As2O5 [P212121] was studied in vdW-DF3-opt2, where its volume of the unit cell equals 347.2 Å³, its number of atoms in the cell equals 28 and its volume per atom equals 12.40 Å³.
TaCo3B2 [R-3m] was studied in r²SCAN, where its unit-cell volume (hexagonal axes, Z = 9) equals 514.6 Å³ and its volume per atom equals 9.530 Å³.
Al5Pd6 [Immm] was studied in r²SCAN, where its cell volume V (22 atoms) equals 326.0 Å³.
Within r²SCAN+U, SnCoSr2O6 [P4/mmm] is found to have a cell volume (10 atoms) of 124.0 Å³ and a volume per atom of 12.40 Å³.
ZnRh4Mg5 [P4/mmm] was studied in r²SCAN, where its cell volume equals 151.5 Å³, its number of formula units Z equals 1 and its volume per atom equals 15.15 Å³.
AgCu2Sc3Se6 [P31m] was studied in r²SCAN, where its cell volume V (12 atoms) equals 263.4 Å³.
Within r²SCAN, CaCs2Te2 [Ibam] is found to have a unit cell volume of 1014 Å³ and a number of atoms in the cell of 20.
Cr2CuScS4 [P4/mmm] was studied in PBE, where its volume of the conventional unit cell equals 132.8 Å³ and its number of formula units Z equals 1.
Zr2CaBaO6 [Fm-3m] was studied in MACE-MPA-0+D3(BJ) (machine-learned potential), where its cell volume equals 587.3 Å³, its number of formula units Z equals 4 and its volume per atom equals 14.68 Å³.
AlTi2Ru3 [P-3m1] was studied in PET-OMAD-S (machine-learned potential), where its cell volume V (6 atoms) equals 82.49 Å³.
Within PBEsol, AgLiS [Cmme] is found to have a cell volume (Z = 4) of 222.0 Å³.
Within r²SCAN+U, CoLiCs2F6 [P-3m1] is found to have a volume of the unit cell (Z = 1) of 164.5 Å³.
Ta2AlScO8 [Imm2] was studied in PBEsol, where its volume of the conventional unit cell (Z = 2) equals 265.8 Å³.
Within MS1, Hg2GePbP4 [I-4] is found to have a unit cell volume of 395.0 Å³ and a number of formula units Z of 2.
Within PBE, MoTiN2 [P3m1] is found to have a volume of the unit cell of 159.1 Å³ and a number of atoms in the cell of 16.
NaCsS [P4/nmm] was studied in r²SCAN+rVV10, where its unit cell volume equals 176.9 Å³ and its number of formula units Z equals 2.
Within r²SCAN, CuBa2S3 [Cmc21] is found to have a volume of the conventional unit cell (Z = 4) of 636.7 Å³.
Pt9CrY2 [P4/mmm] was studied in r²SCAN, where its conventional cell volume (12 atoms) equals 197.3 Å³ and its volume per atom equals 16.44 Å³.
Within r²SCAN, PuPaLa2N6 [P21/c] is found to have a volume of the conventional unit cell of 303.4 Å³ and a number of atoms in the cell of 20.
Within r²SCAN, Zn2SrKF8 [I-4] is found to have a unit cell volume of 361.7 Å³, a number of atoms in the cell of 24 and a volume per atom of 15.07 Å³.
Within LDA, Ba2N [R-3m] is found to have a cell volume V (hexagonal axes, 9 atoms) of 285.3 Å³.
Within r²SCAN, Al3AgIn4 [P4/mmm] is found to have a cell volume V (8 atoms) of 167.3 Å³.
Within PET-OMAD-S (machine-learned potential), In4Ga4SbAs3Bi4 [R3m] is found to have a cell volume V (hexagonal axes) of 1473 Å³ and a number of atoms in the cell of 48.
CuPt2Pd2 [Immm] was studied in r²SCAN, where its unit-cell volume equals 144.6 Å³, its number of atoms in the cell equals 10 and its volume per atom equals 14.46 Å³.
Within PBE, CuAu-ordered Ga2PAs is found to have a unit cell volume of 88.95 Å³ and a number of atoms in the cell of 4.
Within HSE06+D3, MoWSe4 [P-6m2] is found to have a volume of the unit cell (6 atoms) of 113.2 Å³.
Sn4SiCGe4 [P1] was studied in GFN1-xTB (tight binding), where its cell volume equals 231.5 Å³ and its number of atoms in the cell equals 10.
WMo3Ta4 [P4/mmm] was studied in r²SCAN, where its cell volume equals 133.8 Å³, its number of formula units Z equals 1 and its volume per atom equals 16.72 Å³.
CdCl2O8 [P-3] was studied in optB86b-vdW, where its unit-cell volume (Z = 1) equals 157.2 Å³.
rock-salt magnesium selenide was studied in SCAN+rVV10, where its conventional cell volume (Z = 4) equals 161.6 Å³ and its volume per atom equals 20.20 Å³.
YGa4InN6 [Cm] was studied in GFN1-xTB (tight binding), where its volume of the conventional unit cell equals 308.7 Å³ and its number of formula units Z equals 2.
Within rVV10, BiSI (bismuth sulfide iodide) [C2/m] is found to have a unit-cell volume of 385.5 Å³ and a number of atoms in the cell of 12.